DFT results

When Zr2Pt (space group Pnma) is calculated with r2SCAN, the reflectance (λ = 450 nm) is 47 %, the reflectance (λ = 550 nm) is 49 %, the reflectance (λ = 633 nm) is 52 % and the reflectance (λ = 650 nm) is 52 %.
When Al2Zn6Mg (space group Immm, no. 71) is calculated with r2SCAN, the reflectance (λ = 450 nm) is 82 %, the reflectance (λ = 550 nm) is 82 %, the reflectance (λ = 633 nm) is 83 % and the reflectance (λ = 650 nm) is 83 %.
We ran r2SCAN on Sc2Pt4GaGe (space group Amm2) and found that its reflectance (λ = 450 nm) is 47 %, its reflectance (λ = 550 nm) is 50 %, its reflectance (λ = 633 nm) is 51 % and its reflectance (λ = 650 nm) is 51 %.
When GaZn2Rh (space group P6_3/mmc, no. 194) is calculated with r2SCAN, the reflectance (λ = 450 nm) is 47 %, the reflectance (λ = 550 nm) is 42 %, the reflectance (λ = 633 nm) is 49 % and the reflectance (λ = 650 nm) is 51 %.
We ran r2SCAN on CoNbB2 (space group Pnma, no. 62) and found that its reflectance (λ = 450 nm) is 47 %, its reflectance (λ = 550 nm) is 52 %, its reflectance (λ = 633 nm) is 53 % and its reflectance (λ = 650 nm) is 53 %.
When InSc2AgTe4 (space group Cmcm, no. 63) is calculated with r2SCAN+rVV10, the reflectance (λ = 450 nm) is 44 %, the reflectance (λ = 550 nm) is 45 %, the reflectance (λ = 633 nm) is 47 % and the reflectance (λ = 650 nm) is 46 %.
When InAu5Ag6 (space group Immm, no. 71) is calculated with r2SCAN, the reflectance (λ = 450 nm) is 65 %, the reflectance (λ = 550 nm) is 80 %, the reflectance (λ = 633 nm) is 87 % and the reflectance (λ = 650 nm) is 88 %.
We ran r2SCAN+rVV10 on Y2SrSe3 (space group Immm, no. 71) and found that its reflectance (λ = 450 nm) is 7 %, its reflectance (λ = 550 nm) is 17 %, its reflectance (λ = 633 nm) is 49 % and its reflectance (λ = 650 nm) is 55 %.